First-principles data

1. orthorhombic calcium metaplumbate, (0 0 1) face, 11.3 Å thick: MS0 (remark: doubtful: it includes the strain energy of another functional's geometry) surface energy 0.91 J/m^2
2. orthorhombic ZnTiO3 (zinc metatitanate) (#36), (0 1 0) face, 13.7 Å thick: rigid-ion Morse (force field) surface energy 1.38 J/m^2
3. Mg5Se4S (Cmc21), (530) surface: r²SCAN surface energy 0.53 J/m^2
4. LuSb15Br48 (Cm), (010) surface: r2SCAN+rVV10 surface energy 0.22 J/m^2
5. tetragonal Ti2Al3 (#83), (1 1 0) face, 17.7 Å thick: r²SCAN surface energy 2.37 J/m^2
6. Fe3Pt2Pd (P4/mmm), (101) surface, 10.4 Å film: MS-PBEl (remark: doubtful: it includes the strain energy of another functional's geometry) surface energy 2.14 J/m^2
7. cubic Ba2PtTiO6 (#225), (2 1 1) face: r²SCAN surface energy 1.23 J/m^2
8. trigonal YAl2Si2 (#164), (10-11) face, top layer Al, then Si: r²SCAN surface energy 0.86 J/m^2
9. NiRu5Al6 (Immm), (100) surface, no spin: r²SCAN surface energy 2.42 J/m^2
10. CaThSi2 (C2/c), (11-1) surface: r²SCAN surface energy 0.96 J/m^2
11. monoclinic Cd2Zn3Se2Te3 (#8), (0 1 0) face, 6.4 Å thick: GGA-PBEsol surface energy 0.35 J/m^2
12. tetragonal BaPbTi2O6 (#107), (1 1 4) face: r²SCAN surface energy 1.01 J/m^2
13. Y2O2(CN2) (P63/mmc), (10-10) surface, ending in half a plane of CN2 over YO: r²SCAN surface energy 0.86 J/m^2
14. tetragonal Ba2PbInTi2Nb2O12 (#115), (0 0 1) face: r²SCAN surface energy 0.80 J/m^2
15. orthorhombic SrS3 (strontium trisulfide) (#41), (0 1 0) face, 16.1 Å thick: GGA-PBEsol surface energy 0.29 J/m^2
16. tetragonal Sc2RuIn (#123), (1 0 1) face, top layer a half layer of In, then Sc: r²SCAN surface energy 1.72 J/m^2
17. orthorhombic Li2Mn2GeO5 (#44), (1 0 0) face: r²SCAN surface energy 0.85 J/m^2
18. orthorhombic Zr6MnZn5 (#71), (0 1 1) face, NSP calculation: r²SCAN surface energy 1.84 J/m^2
19. rhombohedral Ba3Sc4O9 (#148), (01-15) face: r²SCAN surface energy 1.16 J/m^2
20. orthorhombic TlBaCu4Se4 (#65), (0 1 0) face: r²SCAN surface energy 0.44 J/m^2
21. hexagonal TmAuIn (#189), (10-10) face, top layer a half layer of TmAuIn, then In: r²SCAN surface energy 1.35 J/m^2
22. monoclinic Gd(SO4)(OH) (#14), (1 0 -2) face, top layer O, then O and H: r²SCAN surface energy 0.31 J/m^2
23. tetragonal Sn3SbAs2 (#139), (1 1 2) face: r2SCAN+rVV10 surface energy 0.57 J/m^2
24. TiTa2Mo (Immm), (010) surface: r²SCAN surface energy 2.43 J/m^2
25. orthorhombic RbAuS2 (#63), (1 0 0) face, 11.4 Å thick: GGA-PBEsol surface energy 0.17 J/m^2
26. cubic IrNiCuAl (#216), (1 1 0) face, 4.1 Å thick: r²SCAN surface energy 2.12 J/m^2
27. tetragonal Ni4Al (#87), (0 0 1) face, 3.5 Å thick: r²SCAN surface energy 2.44 J/m^2
28. Y3Rh2Si3 (Cmcm), (010) surface, ending in 2 Y over 2 Si: r²SCAN surface energy 1.11 J/m^2
29. monoclinic V5Mo2 (#12), (0 1 0) face, top layer V5Mo2, then V5Mo2: r²SCAN surface energy 2.81 J/m^2
30. Ti2VMo2 (R-3m), (10-11) surface: r²SCAN surface energy 2.56 J/m^2
31. rutile-type tungsten dioxide, (1 0 1) face, 9.4 Å thick: HSE (remark: doubtful: it includes the strain energy of another functional's geometry) surface energy 0.82 J/m^2
32. CoIrP (F-43m), (110) surface, ending in CoIrP over CoIrP: r²SCAN surface energy 2.10 J/m^2